First-principles data

| compound | space group | system | method | remark | result | measured |
|---|---|---|---|---|---|---|
| Na2AlGaS4 | C2 | - | PBEsol | - | ⟨d⟩ from the Na site to its 12 NNs 3.281 Å | - |
| C14H13BrN2PdS | P-1 | - | r2SCAN+rVV10 | - | nearest-neighbour Pd–Br distance 2.44 Å | - |
| HfZrO4 | Pc | La_Zr–Sc_Hf center, an ordered alloy | r²SCAN | the host may rearrange around La_Zr–Sc_Hf(+1) | trap level Et − Ev (+/0) 0.00 eV | - |
| MnAu2 (110) | I4/mmm | - | r²SCAN | - | energy of hydrogen adsorption with the regularized-restored SCAN (r²SCAN) functional 0.11 eV; r2SCAN-calculated adsorption energy E_ads for CO -0.63 eV; r2SCAN adsorption energy of H relative to that of CO 0.74 eV | - |
| BaAg2SiTe3Se | P1 | electrons | r2SCAN with spin–orbit coupling | The undoped crystal's own electrons and holes change the coefficient by 10 μV/K or more up to 10¹⁸ per cm³ at 300 K, up to 10¹⁹ at 600 K and up to 10¹⁹ at 900 K, and the second set's often at heavier doping and lower temperature too. Those values, of which some even have their sign reversed, hang on the gap, and on giving electrons and holes the same relaxation time. r2SCAN usually makes a gap too narrow. HSE06 gives these bands a gap of 0.55 eV | thermopower S with 1e+18 carriers/cm³ at 600 K -42 μV K⁻¹; thermopower S with 1e+19 carriers/cm³ at 600 K -242 μV K⁻¹; thermopower S with 1e+20 carriers/cm³ at 600 K -112 μV K⁻¹ | - |
| BaAgInF6 | P312 | - | r²SCAN | - | powder d_eff 0.19 pm/V; largest second-harmonic generation d coefficient for all-parallel polarisations 0.28 pm/V; nonlinear optical Miller delta δM 0.104 pm/V | - |
| BaSrSc2Se6 | Cm | - | r²SCAN | - | lowest zone-center optical phonon frequency (negative if imaginary) 55.46 cm⁻¹; mean electronic dielectric constant ε∞ 6.516; n_avg (long-wavelength limit, mean over directions) 2.553 | - |
| MgZnO2 | P3m1 | at 600 K | r²SCAN | - | 100 × F_cubic/F_harmonic at classical thermal displacements 29; four-phonon share of heat-carrying phonon scattering in per cent 14; coherence contribution to lattice thermal conductivity in percent 1 | - |
| In2Ga2AsP3 | R3m | - | SevenNet-0 (machine-learned potential) | - | volume per atom 24 Å^3/atom | - |
| In3S4 | Cmmm | on the lattice of Sc3S4 | SCAN | - | calculated energy gap 0.0 eV | - |
| orthorhombic LaLuO3 | - | F_O, site 4c at 0.45 0.25 0.62 | r2SCAN with HSE06 band edges | further charges may be stable | trap level Et − Ev (+/-) 5.30 eV; trap depth Ec − Et (+/-) 1.06 eV | - |
| pyrite-type PtBi2 | Pa-3 | - | r2SCAN+rVV10 | - | modulus of rigidity 34.9 GPa; Young's modulus E 93.6 GPa; Poisson ratio (ν) 0.34; calculated density 13.3 g cm⁻³; incompressibility K 97.9 GPa; elastic anisotropy index Aᵁ 0.55 | density = 13.526 g/cm³ (pyrite, 298 K) |